DFT results

formula & space group & method & remark & result \\
\hline
Pb2MgTeO6 & R-3 & r2SCAN & - & volume of the unit cell (hexagonal axes) 383.4 Å³; number of formula units Z 3 \\
Ca$_{3}$Ti$_{2}$Ir$_{2}$O$_{12}$ & P1, #1 & r2SCAN+rVV10 & - & unit cell volume 219.1 Å³; number of formula units Z 1; volume per atom 11.53 Å³ \\
RuNiGe2 & Pmn21 & SevenNet-l3i5 (machine-learned potential) & - & unit cell volume 115.9 Å³; number of atoms in the cell 8; volume per atom 14.49 Å³ \\
BaGa$_{2}$H$_{2}$ & P-3m1, #164 & PBEsol & - & unit cell volume (5 atoms) 83.18 Å³ \\
Mg$_{4}$SiN$_{4}$ & P-43m, #215 & r2SCAN & - & unit cell volume (9 atoms) 102.1 Å³ \\
K2CaCd2Te4 & C2/m & r2SCAN & - & volume of the conventional unit cell 633.2 Å³; number of formula units Z 2 \\
Ba$_{5}$Ag$_{4}$Ge$_{4}$ & Immm, #71 & PBE & - & unit cell volume (Z = 2) 801.6 Å³ \\
KNa$_{2}$Au$_{3}$AsP & R3m, #160 & LDA & - & cell volume V (hexagonal axes, 24 atoms) 529.3 Å³ \\
Ga$_{3}$AlN$_{3}$Sb & Pmm2, #25 & PET-OMAD-S (machine-learned potential) & - & cell volume 123.5 Å³; number of atoms in the cell 8 \\
CO$_{2}$ phase III & - & HSE06+D3 & doubtful: two programs disagree under rVV10 & volume of the conventional unit cell (12 atoms) 182.0 Å³ \\
AuCuS$_{4}$ & P2/c, #13 & r2SCAN & - & volume of the conventional unit cell 228.1 Å³; number of atoms in the cell 12 \\
CsLaS$_{2}$ & R-3m, #166 & r2SCAN & - & conventional cell volume (hexagonal axes) 394.5 Å³; number of formula units Z 3 \\
InAu$_{3}$O$_{2}$ & Pmma, #51 & MACE-MPA-0 (machine-learned potential) & doubtful: it relaxed to a cell whose proportions differ from the given one's by over 8% & cell volume 229.1 Å³; number of formula units Z 2 \\
NbCo$_{2}$B$_{2}$ & Cmc2$_{1}$, #36 & SevenNet-l3i5 (machine-learned potential) & - & cell volume V (Z = 4) 196.4 Å³ \\
Sc3NiC4 & Immm & r2SCAN & - & cell volume (Z = 2) 177.6 Å³ \\
La6Mg23Si & Fm-3m & r2SCAN & - & volume of the unit cell 3154 Å³; number of formula units Z 4 \\
Li$_{2}$PbCrO$_{4}$ & I-42m, #121 & HSE06 & - & unit-cell volume 193.4 Å³; number of atoms in the cell 16 \\
CsCrSnBi$_{2}$ & Pm, #6 & r2SCAN & - & volume of the unit cell (Z = 3) 570.1 Å³ \\
Hf$_{2}$TiN$_{4}$ & Pbam, #55 & r2SCAN & - & unit-cell volume (Z = 2) 154.7 Å³ \\
Ca2FeN2 & C2/m & r2SCAN & not the ground state & unit-cell volume 303.9 Å³; number of atoms in the cell 20 \\
La$_{3}$AuCu$_{2}$ & P4/mmm, #123 & PET-OMAD-S (machine-learned potential) & - & cell volume 143.5 Å³; number of atoms in the cell 6 \\
Sc$_{2}$TiP$_{3}$ & P-3m1, #164 & r2SCAN & - & unit cell volume (Z = 1) 105.5 Å³ \\
B2 ScPt & - & r2SCAN+rVV10 & - & volume of the unit cell (2 atoms) 35.04 Å³ \\
LiMnPO$_{4}$ & Cmcm, #63 & r2SCAN+U & - & unit-cell volume (28 atoms) 292.6 Å³ \\
Hf2VRu3Si3 & Amm2 & PBEsol & - & conventional cell volume (Z = 2) 263.2 Å³ \\
YMnCoGe$_{2}$ & I-4m2, #119 & PET-OMat-S (machine-learned potential) & - & volume of the unit cell 165.8 Å³; number of formula units Z 2; volume per atom 16.58 Å³ \\
CuSn$_{4}$ & Ccce, #68 & PBEsol & - & unit cell volume 466.7 Å³; number of formula units Z 4 \\
Sr$_{3}$Fe$_{2}$O$_{4}$Cl$_{2}$ & I4/mmm, #139 & r2SCAN & - & volume of the conventional unit cell (Z = 2) 354.0 Å³ \\
Ti4Bi2Sb5As & Amm2 & HSE06 & - & cell volume V 509.6 Å³; number of formula units Z 2; volume per atom 21.23 Å³ \\
KBaHgSb & F-43m & HSE06 & - & unit cell volume (16 atoms) 581.3 Å³; volume per atom 36.33 Å³ \\
cubic Laves phase SrRh$_{2}$ & - & RPBE & - & volume of the unit cell 481.0 Å³; number of formula units Z 8 \\
Zn$_{3}$In$_{3}$As$_{2}$PTe$_{3}$ & Cm, #8 & r2SCAN+SOC & - & volume of the unit cell (24 atoms) 673.9 Å³; volume per atom 28.08 Å³ \\